1. tetragonal Si5C [I-4m2, tetragonal]: PET-MAD-S 1.6 (machine-learned potential) cell volume (12 atoms) 196.6 Å³, volume per atom 16.38 Å³
2. tetragonal K2CdSiSe4 [I-42m, tetragonal]: PBE0 cell volume V 516.8 Å³, number of formula units Z 2, volume per atom 32.30 Å³
3. monoclinic Sn2AuAg4In5 [Cm, monoclinic]: r²SCAN unit cell volume 537.6 Å³, number of formula units Z 2
4. monoclinic NaGeWO5 [C2/c, monoclinic]: r2SCAN+U unit-cell volume (Z = 4) 406.7 Å³
5. Li3VTe4 [P-43m]: LAK unit cell volume 287.5 Å³, number of formula units Z 1
6. orthorhombic Fe2V2O7 [Fdd2, orthorhombic]: r2SCAN+U unit cell volume (Z = 8) 1152 Å³
7. rhombohedral Hf3Zn7Al2 [R-3m, rhombohedral]: r²SCAN conventional cell volume (hexagonal axes, Z = 3) 568.8 Å³
8. orthorhombic Cd3Pd3Zn2 [Immm, orthorhombic]: PET-MAD-S 1.6 (machine-learned potential) unit cell volume (Z = 2) 261.1 Å³, volume per atom 16.32 Å³